Calculated properties

r2SCAN+rVV10 predicts that MnCuZn6 (P4/mmm) has a unit cell volume of 106.5 Å³, a number of formula units Z of 1 and a volume per atom of 13.32 Å³. DFT (PBE) gives RbAuI2 (R-3m) a unit cell volume (hexagonal axes) of 766.8 Å³, a number of atoms in the cell of 12 and a volume per atom of 63.90 Å³. DFT (r2SCAN) gives Gd$_{2}$Pt$_{2}$In (No. 127) a unit cell volume (Z = 2) of 224.5 Å³. DFT (r2SCAN) predicts that BaBe$_{2}$(PO$_{4}$)$_{2}$ (No. 147) has a unit cell volume (Z = 1) of 164.8 Å³. optPBE-vdW gives SrCu (No. 194) a unit cell volume (Z = 4) of 250.8 Å³ and a volume per atom of 31.35 Å³. DFT (PBEsol) gives Cs$_{3}$Ta$_{2}$BiO$_{9}$ (No. 164) a unit cell volume (15 atoms) of 215.5 Å³. DFT (PBEsol) gives TiNbV$_{2}$N$_{4}$ (No. 123) a unit cell volume of 74.08 Å³ and a number of formula units Z of 1. MS1 gives Cs$_{3}$Sc$_{2}$AlSb$_{3}$H$_{3}$ (No. 146) a unit cell volume (hexagonal axes, Z = 3) of 1195 Å³. DFT (LDA) predicts that YZrAs (I4/mmm) has a unit cell volume of 250.2 Å³ and a number of formula units Z of 4. MACE-MPA-0 (machine-learned potential) predicts that Y$_{2}$Nb$_{2}$C$_{3}$ (No. 12) has a unit cell volume of 220.7 Å³ and a number of atoms in the cell of 14. r2SCAN+rVV10 predicts that Be$_{2}$BPN$_{4}$ (No. 31) has a unit cell volume (Z = 2) of 115.2 Å³ and a volume per atom of 7.200 Å³. MACE-MPA-0 (machine-learned potential) gives Sr$_{2}$LaFeO$_{6}$ (No. 225) (remark: not the ground state) a unit cell volume (Z = 4) of 581.5 Å³ and a volume per atom of 14.54 Å³. r2SCAN+rVV10 gives Se$_{2}$S$_{7}$ (No. 144) a unit cell volume (27 atoms) of 785.7 Å³ and a volume per atom of 29.10 Å³. DFT (PBEsol) gives ordered Rb$_{0.5}$Li$_{0.5}$GaS$_{2}$ (No. 82) a unit cell volume of 371.8 Å³, a number of atoms in the cell of 16 and a volume per atom of 23.24 Å³. r2SCAN+U predicts that columbite MnNb$_{2}$O$_{6}$ has a unit cell volume (Z = 4) of 425.2 Å³. r2SCAN+rVV10 gives TiCuBe2 (P4/mmm) a unit cell volume of 44.28 Å³, a number of formula units Z of 1 and a volume per atom of 11.07 Å³.